Calculated properties

According to DFT-r2SCAN, La$_2$S$_4$Sn in #122 has an electronic permittivity of 9.16.
At the DFT-r2SCAN level, AgBaCl$_6$La in #143 shows an electronic permittivity of 3.62.
According to DFT-r2SCAN, SrBi2O4 in R-3m has an electronic permittivity of 4.52.
At the DFT-r2SCAN level, Br$_{17}$Li$_{10}$Sc$_3$Te in #120 shows an electronic permittivity of 3.65, a lowest optical vibration of 33 cm⁻¹, a highest vibration at Γ, with the longitudinal shift of 345 cm⁻¹, a largest principal Born charge of Sc of 6.27 e and a largest principal refractive index of 1.99.
According to DFT-r2SCAN, cubic pyrochlore Ge$_2$O$_7$Sc$_2$ has an electronic permittivity of 4.40, a lowest optical vibration at Γ of -22 cm⁻¹ and a highest vibration at Γ, with the longitudinal shift of 841 cm⁻¹.
At the DFT-r2SCAN level, Cu$_2$NaS$_4$Sb in #121 shows an electronic permittivity of 9.23, a lowest optical vibration of 60 cm⁻¹, a highest vibration at Γ, with the longitudinal shift of 356 cm⁻¹ and a frequency of Cu in step with its own copies of 114 cm⁻¹.
According to DFT-HSE06, orthorhombic perovskite NbO$_3$Rb has an electronic permittivity of 4.16, a lowest optical vibration at Γ of 134 cm⁻¹ and a highest vibration at Γ, with the longitudinal shift of 832 cm⁻¹.
At the DFT-r2SCAN level, F$_6$Li$_2$Sn in #162 shows an electronic permittivity of 2.17, a lowest optical vibration at Γ of 175 cm⁻¹ and a highest vibration at Γ, with the longitudinal shift of 630 cm⁻¹.
According to DFT-r2SCAN, Ac$_3$AlS$_6$ in #36 has an electronic permittivity of 4.94, a lowest optical vibration at Γ of 49 cm⁻¹, a highest vibration at Γ, with the longitudinal shift of 454 cm⁻¹ and a mean frequency of the polar vibrations of 144 cm⁻¹.
According to DFT-r2SCAN, F$_6$SbY in #6 has an electronic permittivity of 2.91, a lowest optical vibration at Γ of 71 cm⁻¹, a highest vibration at Γ, with the longitudinal shift of 531 cm⁻¹ and a mean frequency of the polar vibrations of 83 cm⁻¹.
At the DFT-r2SCAN level, Cl$_6$LaPbTl in #174 shows an electronic permittivity of 4.40.
According to DFT-r2SCAN, AlSe$_2$Tl in #140 has an electronic permittivity of 7.62.